cadmium mercury beryllium telluride CdHg3BeTe5 (#160)
functional: PBEsol
unit cell volume (hexagonal axes, Z = 3): 960.4 Å³

niobium hafnium phosphide NbHfP (#62)
functional: SevenNet-l3i5 (machine-learned potential)
unit cell volume: 207.0 Å³
number of formula units Z: 4

gadolinium zirconium nickel arsenide GdZrNi2As2 (#164)
functional: r2SCAN
unit cell volume (Z = 1): 103.6 Å³

Pt2Al3 (R-3m)
functional: PBEsol
unit cell volume (hexagonal axes, 15 atoms): 225.7 Å³
volume per atom: 15.05 Å³

Ba2Cu3 (R-3m)
functional: MACE-MPA-0 (machine-learned potential)
unit cell volume (hexagonal axes, 15 atoms): 444.2 Å³

LaIBr (R3m)
functional: r²SCAN+D4
unit cell volume (hexagonal axes): 340.7 Å³
number of formula units Z: 3

Cd3ZnS3Te (#160)
functional: PBEsol+U
unit cell volume (hexagonal axes): 606.5 Å³
number of formula units Z: 3
volume per atom: 25.27 Å³

potassium antimonide KSb2 (#12)
functional: PBEsol
unit cell volume (Z = 2): 215.4 Å³

cadmium titanium nitride Cd4Ti8N7 (#164)
functional: r2SCAN
unit cell volume: 230.8 Å³
number of atoms in the cell: 19

cadmium mercury telluride CdHgTe2 (#62)
functional: r2SCAN
unit cell volume: 662.9 Å³
number of formula units Z: 4
volume per atom: 41.43 Å³

Ba2SrZn intermetallic (#35)
functional: HISS+SOC
unit cell volume: 388.7 Å³
number of formula units Z: 2
volume per atom: 48.59 Å³

Al3PAsSb (P3m1)
functional: LDA
unit cell volume: 141.8 Å³
number of atoms in the cell: 6
volume per atom: 23.64 Å³

K2Nb2O3Se3 (#160)
functional: SevenNet-l3i5 (machine-learned potential)
unit cell volume (hexagonal axes, 30 atoms): 598.8 Å³

Ga3BP4 (#38)
functional: PBEsol
unit cell volume (16 atoms): 284.8 Å³

barium strontium platinum antimonide BaSr2Pt3Sb3 (#155)
functional: PBEsol
unit cell volume (hexagonal axes, Z = 3): 731.7 Å³

nickel tin antimonide NiSnSb2 (#156)
functional: BLYP
unit cell volume (4 atoms): 126.2 Å³

AgGa3As2Se2 (#115)
functional: r2SCAN
unit cell volume: 190.9 Å³
number of atoms in the cell: 8

thallium lutetium oxide Tl3LuO4 (#156)
functional: HSE06+D3
unit cell volume: 130.1 Å³
number of atoms in the cell: 8

sodium aluminum fluoride Na2AlF5 (#123)
functional: r²SCAN+rVV10
unit cell volume (8 atoms): 103.3 Å³

Cd2Zn2SeTe3 (P-4m2)
functional: r2SCAN
unit cell volume (8 atoms): 241.2 Å³

CsNa2AuS2 (C2/c)
functional: HSE06
unit cell volume: 659.3 Å³
number of atoms in the cell: 24

ScAgZrSe4 (Imma)
functional: r2SCAN
unit cell volume (Z = 4): 708.8 Å³
volume per atom: 25.31 Å³

strontium rhodium boride SrRh2B2 (#70)
functional: PBE
unit cell volume: 611.2 Å³
number of atoms in the cell: 40

Cs2MgI3Cl (Immm)
functional: PBEsol
unit cell volume: 561.8 Å³
number of atoms in the cell: 14